compound & symmetry & functional & remark & result & lab value \\
\hline
orthorhombic CaSn₂O₃ & Pnma & r2SCAN+rVV10 & - & energy above hull 114 meV/atom; cohesive energy 4.98 eV/atom; density 5.03 g/cm³; formation energy with spin-orbit coupling -2.028 eV/atom & - \\
orthorhombic SrEuZnTe₃ & Cmcm & r2SCAN+rVV10 & - & energy above hull 71 meV/atom; cohesive energy 3.70 eV/atom; density 5.85 g/cm³; formation energy with spin-orbit coupling -1.436 eV/atom & - \\
triclinic GdCuW₂O₈ & P1̄ & r²SCAN & - & energy above hull 21 meV/atom; cohesive energy 6.32 eV/atom; density 7.90 g/cm³; formation energy with spin-orbit coupling -2.428 eV/atom & - \\
monoclinic K₂SrP₂O₆ & C2/m & r²SCAN & - & energy above hull 21 meV/atom; cohesive energy 5.12 eV/atom; density 3.08 g/cm³ & - \\
monoclinic Rb₃NpSb₂Te₆ & C2/m & r2SCAN+rVV10 & - & energy above hull 6 meV/atom; cohesive energy 3.21 eV/atom; density 5.53 g/cm³; formation energy with spin-orbit coupling -0.850 eV/atom & - \\
monoclinic Hg₇P₄Br₆ & P2₁/c & r2SCAN+rVV10 & - & energy above hull 0.0 meV/atom; cohesive energy 2.04 eV/atom; density 7.53 g/cm³; formation energy with spin-orbit coupling -0.388 eV/atom & - \\
monoclinic Cs₃AcU₂Se₆ & C2/m & r2SCAN+rVV10 & - & energy above hull 7 meV/atom; cohesive energy 4.64 eV/atom; density 6.14 g/cm³ & - \\
tetragonal K₂Y₄Sn₂S₁₁ & P4/ncc & r2SCAN+rVV10 & - & energy above hull 21 meV/atom; cohesive energy 4.87 eV/atom; density 3.28 g/cm³; formation energy with spin-orbit coupling -1.710 eV/atom & - \\
triclinic K₂TlNp₂O₇ & P1̄ & r2SCAN+U & - & energy above hull 45 meV/atom; density 7.06 g/cm³ & - \\
orthorhombic CuAlHfS₄ & Imma & r²SCAN & - & energy above hull 40 meV/atom; cohesive energy 4.95 eV/atom; density 5.01 g/cm³; formation energy with spin-orbit coupling -1.287 eV/atom & - \\
rhombohedral Sr₃GaN₃ & R3m & r²SCAN & - & energy above hull 112 meV/atom; cohesive energy 3.92 eV/atom; density 4.47 g/cm³ & Sr3GaN3 (hexagonal, P63/m): density = 4.616 g/cm³ (235 K, calculated from X-ray cell) \\
monoclinic LaAgTeSe & P2₁/c & r2SCAN+rVV10 & - & energy above hull 0.0 meV/atom; cohesive energy 4.57 eV/atom; density 7.09 g/cm³; formation energy with spin-orbit coupling -1.414 eV/atom & - \\
monoclinic Cu₂ZrSe₃ & P2₁/m & r2SCAN+rVV10 & - & energy above hull 45 meV/atom; cohesive energy 4.56 eV/atom; density 5.82 g/cm³ & - \\
triclinic C₁₅H₁₁ClO & P1̄ & r2SCAN+rVV10 & - & energy above hull 209 meV/atom; cohesive energy 5.25 eV/atom; density 1.46 g/cm³ & - \\
rhombohedral Li₆TlNbO₆ & R3̄m & r²SCAN & - & energy above hull 26 meV/atom; cohesive energy 4.69 eV/atom; density 5.08 g/cm³; formation energy with spin-orbit coupling -2.182 eV/atom & - \\
orthorhombic TmCuS₂ & Pnma & r²SCAN & 4f levels left out & energy above hull 0.0 meV/atom; density 6.17 g/cm³ & - \\